DFT results

- Ca2BiBr (#166): GGA-PBEsol cell volume (hexagonal axes) 380.2 Å³, number of formula units Z 3